* amorphous Si80H20 at 2.196 g/cm³: r2SCAN with HSE06's shift (remark: a learned potential made the glass; this method failed a lab check: refractive index) index of refraction at 633 nm 3.947